* Ca3PuS4 in P4/mmm: r²SCAN mean Bader atomic volume of calcium 13.3 Å3, mean Bader atomic volume of plutonium 21.8 Å3, mean Bader atomic volume of sulfur 30.8 Å3
* Rb2AgPu3O12 in R-3m: r²SCAN+U mean Bader atomic volume of rubidium 29.9 Å3, mean Bader atomic volume of silver 17.5 Å3, mean Bader atomic volume of plutonium 13.1 Å3, mean Bader atomic volume of oxygen 15.9 Å3
* KAgZrSeS2 in P21/m: r²SCAN mean Bader atomic volume of potassium 21.4 Å3, mean Bader atomic volume of silver 19.1 Å3, mean Bader atomic volume of zirconium 12.8 Å3, mean Bader atomic volume of selenium 33.8 Å3, mean Bader atomic volume of sulfur 29.5 Å3
* SrY2Ag2Al7 in R-3m: r²SCAN mean Bader atomic volume of strontium 18.5 Å3, mean Bader atomic volume of yttrium 17.2 Å3, mean Bader atomic volume of silver 24.8 Å3, mean Bader atomic volume of aluminum 19.8 Å3
* BaPdZn2 in Cmcm: r²SCAN mean Bader atomic volume of barium 28.9 Å3, mean Bader atomic volume of palladium 23.3 Å3, mean Bader atomic volume of zinc 20.8 Å3
* La2Pt5Si in Imm2: r²SCAN mean Bader atomic volume of lanthanum 20.9 Å3, mean Bader atomic volume of platinum 24.0 Å3, mean Bader atomic volume of silicon 9.0 Å3
* Rh2Sn in Pnma: r²SCAN mean Bader atomic volume of rhodium 16.3 Å3, mean Bader atomic volume of tin 14.5 Å3
* β-BaZn2P2: r²SCAN mean Bader atomic volume of barium 26.4 Å3, mean Bader atomic volume of zinc 13.3 Å3, mean Bader atomic volume of phosphorus 26.7 Å3